Calculated properties

non-crystalline InGaZnO4, substitutional Sr impurity at the Zn site | HSE06 (remark: this method missed its lab check; a learned potential made the glass; only 2 of 6 sites gave a value) | std. dev. over sites, vertical level vs. VBM, +1 → 0 0.38 eV